r2SCAN gives Ag₄CoSn (C2/m) a unit-cell volume of 208.9 Å³ and a number of formula units Z of 2. PBE predicts that ZrTi2GeO8 (P2) has a unit-cell volume (Z = 1) of 146.8 Å³ and a volume per atom of 12.23 Å³. PBEsol predicts that MoRuSi (P6̄m2) has a unit-cell volume of 41.15 Å³, a number of atoms in the cell of 3 and a volume per atom of 13.72 Å³. PBEsol predicts that AuIn₂Sn₂ (Aea2) has a unit-cell volume of 484.9 Å³ and a number of formula units Z of 4. PET-OMAD-S (machine-learned potential) predicts that P₂SiZn (Fdd2) has a unit-cell volume (32 atoms) of 599.0 Å³. r2SCAN gives AuInZr (P6₃mc) a unit-cell volume of 126.5 Å³ and a number of formula units Z of 2. PBEsol predicts that NTiV₃ (P4/mmm) has a unit-cell volume (5 atoms) of 61.41 Å³. r2SCAN+rVV10 predicts that BaCsI₃ (Pnma) has a unit-cell volume (20 atoms) of 964.4 Å³.